Simulation summary

Ba2ZnSnSe5 (Cmc21, no. 36) / r2SCAN+rVV10 / mean Ba Bader volume 26.8 Å3 / mean Zn Bader volume 15.0 Å3 / mean Sn Bader volume 17.7 Å3 / mean Se Bader volume 33.9 Å3